{"compound": "CdZnTe2", "space_group": "Cm", "method": "r²SCAN+rVV10 and r²SCAN", "elastic constant (C46) [GPa]": -1.2}
{"compound": "Nb4AlC2", "space_group": "Cmcm", "method": "r2SCAN", "elastic constant (C11) [GPa]": 346, "elastic constant (C12) [GPa]": 166, "elastic constant (C13) [GPa]": 145, "elastic constant (C22) [GPa]": 303, "elastic constant (C23) [GPa]": 159, "elastic constant (C33) [GPa]": 344}
{"compound": "Ba3O6Y2", "space_group": "I4/mmm", "method": "r2SCAN", "elastic constant (C11) [GPa]": 133, "elastic constant (C12) [GPa]": 91.6, "elastic constant (C13) [GPa]": 58.2, "elastic constant (C33) [GPa]": 139, "elastic constant (C44) [GPa]": 35.8, "elastic constant (C66) [GPa]": 61.4}
{"compound": "Cr7Ta6", "space_group": "R-3m", "method": "r2SCAN", "elastic constant (C11) [GPa]": 351, "elastic constant (C12) [GPa]": 192, "elastic constant (C13) [GPa]": 186, "elastic constant (C33) [GPa]": 357, "elastic constant (C44) [GPa]": 72.7, "elastic constant (C14) [GPa]": 0.4}
{"compound": "RhV4W", "space_group": "C2/m", "method": "r2SCAN", "elastic constant (C46) [GPa]": -2.3}
{"compound": "Ag2Ba3Sr2", "space_group": "C2/m", "method": "r2SCAN", "elastic constant (C11) [GPa]": 22.5, "elastic constant (C12) [GPa]": 11.4, "elastic constant (C13) [GPa]": 5.0, "elastic constant (C22) [GPa]": 28.2, "elastic constant (C23) [GPa]": 10.3, "elastic constant (C33) [GPa]": 18.6}
{"compound": "CrSTe", "space_group": "P3m1", "method": "r²SCAN+rVV10", "elastic constant (C11) [GPa]": 91.2, "elastic constant (C12) [GPa]": 39.7, "elastic constant (C13) [GPa]": 23.4, "elastic constant (C33) [GPa]": 36.5, "elastic constant (C44) [GPa]": 9.7, "elastic constant (C14) [GPa]": -4.4}
{"compound": "BaGa2O3S", "space_group": "Imm2", "method": "r2SCAN", "elastic constant (C11) [GPa]": 136, "elastic constant (C12) [GPa]": 37.1, "elastic constant (C13) [GPa]": 46.6, "elastic constant (C22) [GPa]": 103, "elastic constant (C23) [GPa]": 48.3, "elastic constant (C33) [GPa]": 137}
{"compound": "Ba2H6Pt", "space_group": "Cmce", "method": "r2SCAN", "elastic constant (C44) [GPa]": 29.1, "elastic constant (C55) [GPa]": 24.3, "elastic constant (C66) [GPa]": 24.2}
{"compound": "TbFeO3", "space_group": "Pnma", "method": "r²SCAN+U", "elastic constant (C11) [GPa]": 320, "elastic constant (C12) [GPa]": 147, "elastic constant (C13) [GPa]": 149, "elastic constant (C22) [GPa]": 289, "elastic constant (C23) [GPa]": 130, "elastic constant (C33) [GPa]": 308}
{"compound": "AuCuGa2Zr2", "space_group": "P3m1", "method": "r2SCAN", "elastic constant (C11) [GPa]": 244, "elastic constant (C12) [GPa]": 109, "elastic constant (C13) [GPa]": 81.4, "elastic constant (C33) [GPa]": 191, "elastic constant (C44) [GPa]": 88.9, "elastic constant (C14) [GPa]": 9.4}
{"compound": "HfRh2Ti3", "space_group": "P4mm", "method": "r2SCAN", "elastic constant (C11) [GPa]": 283, "elastic constant (C12) [GPa]": 107, "elastic constant (C13) [GPa]": 124, "elastic constant (C33) [GPa]": 232, "elastic constant (C44) [GPa]": 93.4, "elastic constant (C66) [GPa]": 75.7}
{"compound": "Ca4CoNi3O24Si8", "space_group": "P2", "method": "r²SCAN+U", "elastic constant (C44) [GPa]": 71.7, "elastic constant (C55) [GPa]": 64.6, "elastic constant (C66) [GPa]": 73.7, "elastic constant (C15) [GPa]": -44.2, "elastic constant (C25) [GPa]": -7.0, "elastic constant (C35) [GPa]": -9.7}
{"compound": "As5SSc6", "space_group": "C2/m", "method": "r2SCAN", "elastic constant (C44) [GPa]": 76.1, "elastic constant (C55) [GPa]": 75.8, "elastic constant (C66) [GPa]": 64.4, "elastic constant (C15) [GPa]": -15.8, "elastic constant (C25) [GPa]": 16.3, "elastic constant (C35) [GPa]": 0.2}
{"compound": "PbC4NH5S2", "space_group": "P-1", "method": "r2SCAN", "elastic constant (C11) [GPa]": 29.4, "elastic constant (C12) [GPa]": 6.2, "elastic constant (C13) [GPa]": 5.3, "elastic constant (C22) [GPa]": 11.9, "elastic constant (C23) [GPa]": 9.0, "elastic constant (C33) [GPa]": 90.8}
{"compound": "Ni2P2Ta", "space_group": "P-3m1", "method": "r2SCAN", "elastic constant (C11) [GPa]": 310, "elastic constant (C12) [GPa]": 141, "elastic constant (C13) [GPa]": 155, "elastic constant (C33) [GPa]": 300, "elastic constant (C44) [GPa]": 59.4, "elastic constant (C14) [GPa]": 24.8}